Q: What does r²SCAN give for CdZnS2 (space group #59) (2/2 SL)?
A: The avg. distance from Zn to its 6 NNs is 2.573 Å.